First-principles data

We ran DFT (r2SCAN) on Ti7Ru6Os3Sb4 (R-3m, rhombohedral) and found that its cell volume (hexagonal axes) is 969.6 Å³, its number of formula units Z is 3 and its volume per atom is 16.16 Å³.